DFT results

Zr₃TiN₅ (Cm) by r2SCAN -> unit cell volume 224.5 Å³, number of formula units Z 2
KZn2ScTe4 (C2/m) by r2SCAN -> cell volume 515.4 Å³, number of atoms in the cell 16
CuAlTeS (Cc) by r2SCAN+rVV10 -> conventional cell volume (16 atoms) 355.2 Å³
LiSrSb (P4/nmm) by HSE06 -> unit cell volume 166.2 Å³, number of atoms in the cell 6, volume per atom 27.70 Å³
Ge₅SSe₃Te (R3m) by HSE06 -> unit cell volume (hexagonal axes) 707.6 Å³, number of atoms in the cell 30
HfZn (Pm-3m) by HSE06 -> unit-cell volume 35.99 Å³, number of atoms in the cell 2, volume per atom 17.99 Å³
ZnCd₃S₃Se (Amm2) by MACE-MPA-0 (machine-learned potential) -> unit cell volume 409.4 Å³, number of atoms in the cell 16
TiPt3 (C2/m) by r2SCAN -> unit-cell volume (24 atoms) 362.9 Å³
ErPt₂Si (Pnma) by r2SCAN -> cell volume V (Z = 4) 273.6 Å³
LaAu₂Si₂ (P4/nmm) by PET-OMat-S (machine-learned potential) -> unit cell volume (Z = 2) 199.8 Å³, volume per atom 19.98 Å³
Rb₃Co₂O₅ (P1) by r2SCAN+U -> cell volume 178.3 Å³, number of formula units Z 1
Ti₂Ga (Cmcm) by PET-MAD-S 1.6 (machine-learned potential) -> unit cell volume (12 atoms) 192.8 Å³
GeBiSe₃ (R3̄) by HSE06+D3 -> unit cell volume (hexagonal axes) 854.3 Å³, number of formula units Z 6
potassium lanthanum sulfide (R3̄m) by PBEsol+D3(BJ) -> conventional cell volume (hexagonal axes) 325.8 Å³, number of formula units Z 3
ordered MgSe₀.₈S₀.₂ (I4̄m2) by HSEsol -> cell volume V 502.6 Å³, number of atoms in the cell 20
Ti3TaC (Pm-3m) by LDA+SOC -> unit cell volume (5 atoms) 71.03 Å³
MgNb₂O₄ (Pm) by r2SCAN -> conventional cell volume 78.26 Å³, number of atoms in the cell 7
TiN (P63/mmc) by PET-OMat-S (machine-learned potential) -> volume of the unit cell 39.83 Å³, number of formula units Z 2
yttrium cobaltite (R3c) by SevenNet-0 (machine-learned potential) -> cell volume V (hexagonal axes, 30 atoms) 338.7 Å³, volume per atom 11.29 Å³
Ba16Hf7RuO32 (P4/mmm) by PBE0 -> cell volume (Z = 1) 924.6 Å³, volume per atom 16.51 Å³
FePd3H4 (Pm-3m) by r2SCAN -> cell volume V (Z = 1) 67.52 Å³, volume per atom 8.440 Å³
rhombohedral germanium selenide (R3m) by PBEsol -> volume of the conventional unit cell (hexagonal axes, Z = 3) 130.7 Å³
W₄Si₁₁N₂₀ (P3̄m1) by r2SCAN -> unit cell volume (Z = 1) 360.5 Å³
La₈As₃NSe₄ (R3̄m) by r2SCAN+rVV10 -> cell volume V (hexagonal axes) 1315 Å³, number of atoms in the cell 48